DFT results

Calculations on Ga on Ge's site next to a vacancy of O in rutile GeO2 [P42/mnm] with HSE06 hybrid DFT yield a (+/-) transition level above the valence band of 2.99 eV and a (+/-) transition level below the conduction band of 0.75 eV. Calculations on HfNiIrAl [#216] with r2SCAN meta-GGA yield an ε2^inter(0.5 eV) of 30, an ε2^inter(0.75 eV) of 97, an ε2^inter(1 eV) of 63, an ε2^inter(1.25 eV) of 19, an ε2^inter(1.5 eV) of 15 and an ε2^inter(2 eV) of 14. Calculations on the (110) facet of Tl₃AlCl₆ [#36] with r2SCAN+rVV10 (remark: perhaps lowered by a distortion) yield a surface energy γ of 0.16 J/m^2. With r2SCAN meta-GGA, we obtain for Sc5P3 [P63/mcm] an absorption cross section per unit volume of a small sphere in water from 400 to 700 nm of 17 μm²/μm³ and an absorption cross section per unit volume of a small sphere in water from 700 to 1350 nm of 7.8 μm²/μm³. Calculations on GaAl₂P₂Sb [#119] (3 GPa) with r2SCAN meta-GGA yield a calculated band gap Eg of 1.20 eV. Calculations on chromium on the zinc site in Zn₂I₃Br [#36] with the study of a defect (r2SCAN+rVV10, against HSE06's band edges) yield a formation energy of the defect with the Fermi level at mid-gap, under growth conditions that favour it of 1.25 eV. With PET-OMat-S (machine-learned potential), we obtain for Ga₂B₄As₃Sb₃ [#156] a bulk modulus B of 84 GPa. With r2SCAN shifted to the HSE06 gap, we obtain for Rb3ZnB5O10 [P21/c] a refractive index at 589 nm at 20° to the c axis of 1.54, a RI at 589 nm (along b) of 1.56 and a n (λ = 589 nm, E at 53° to a) of 1.57. Calculations on C₁₄H₂₀Cl₄N₂O₄U [#2] with r2SCAN+rVV10 yield a shear modulus of 6.2 GPa, a Young's modulus of elasticity of 16.3 GPa, a Poisson coefficient of 0.32, a density of 2.24 g/cm3, a bulk modulus under hydrostatic loading of 14.4 GPa and a universal anisotropy factor AU of 2.9. With r2SCAN meta-GGA, we obtain for Ta5GaSi2 [I4/mcm] a Si 3p orbital occupancy per atom of 2.9 and a barycentre of the filled part of the Si 3p band referenced to the Fermi energy of -4.39 eV. With r2SCAN meta-GGA, we obtain for Y₂CuP₂O [#12] (at a temperature of 300 K) a phonon frequency below which 50% of the heat is carried for a grain size of 100 nm of 66 cm^-1 and a phonon frequency below which 90% of the heat is carried for a grain size of 100 nm of 227 cm^-1. Calculations on KCuAu₄ [#65] with r2SCAN meta-GGA yield a volume of 20.2 Å³ per atom. With MN15-L, we obtain for BaBe₂NiB₂O₆F₂ [#147] a highest spin magnetic moment among all atomic sites of 1.781 Bohr magnetons. With EAM (force field), we obtain for TiAl₇ [#225] a min. optical phonon freq. at Γ (imag. as negative) of 90.77 cm^-1. With r2SCAN meta-GGA, we obtain for Y₄AlN₃ [#194] (remark: metallic, and in good metals electrons carry most of the heat) a ratio of bulk modulus to shear modulus of 1.45, a compressional wave velocity of 6.75 km s⁻¹, a transverse sound velocity of 4.05 km s⁻¹, a mean sound velocity vm of 4.48 km s⁻¹, a θ_Debye of 514 K and an amorphous limit of the lattice thermal conductivity of 1.2 W/mK. Calculations on hexagonal thallium indium disulfide (101̄2) covered by rhombohedral NaInSe₂(101̄4) with r2SCAN+rVV10 yield a work per unit area to separate the interface into two free surfaces of 0.42 J/m^2, a shortest interatomic distance across the interface of 2.80 angstrom and a potential step due to the interface dipole of -0.34 eV. Calculations on Fm-3m NdS(100) on P63/mmc WS2(0001) with r2SCAN+rVV10 with HSE06 band edges (remark: this method failed a lab check: a barrier's change between two metals on one substrate; 4f levels left out) yield an Ec − EF at the interface of 0.409 eV and an EF − Ev at the interface of 1.09 eV. Calculations on the (100) facet of CaZn₂Sn₂ [#139] (9.0 Å thick layer) with DFT (PBEsol) yield a surface energy γ of 0.58 J/m^2. With r2SCAN+U, we obtain for CeYCl3 [C2/m] an energy above the hull (EAH) of 24 meV/atom and a density of 3.92 g/cm3. Calculations on free holes in Cu₃VSeS₃ [#160] with HSE06+SOC yield a (S²σ/τ)_max at room temperature of 15 ×10¹⁰ W/(m K² s), a (S²σ/τ)_max at T = 600 K of 40 ×10¹⁰ W/(m K² s) and a (S²σ/τ)_max at T = 900 K of 61 ×10¹⁰ W/(m K² s). Calculations on Fe(TeO₃)F [#14] (at a temperature of 300 K) with r2SCAN+U yield a Λ_median of heat-carrying phonons of 49 nm, a median heat-carrier speed of 2.4 km s⁻¹ and a median relaxation time of heat-carrying phonons of 16 ps. With r2SCAN+D3(BJ), we obtain for Bi₄Sn₃O₁₂ [#139] (in the Bi₄Ti₃O₁₂ lattice) a calculated minimum direct band gap of 2.777 eV. Calculations on YSc₂Al₂ [#127] with r2SCAN meta-GGA yield a maximum local spin magnetic moment μ_spin within a sphere of 0.32 Bohr magnetons, an average spin splitting within 1 eV below the valence band maximum of 0.020 eV, an avg. spin splitting (CBM to CBM + 1 eV) of 0.023 eV, a maximal spin polarization P of the charge current of 0.0 % and an energy change from the most favourable altermagnetic order to the most favourable competing order of 1.1 meV per magnetic atom. Calculations on NaYSiO₄ [#62] with r2SCAN+SOC yield a spin splitting ΔEVB of 0.00 meV, a valence-band spin-splitting coefficient α of 0.00 eV Å, a magnitude of the conduction-band spin splitting of 0.00 meV and a spin-splitting coefficient αCB of 0.00 eV Å.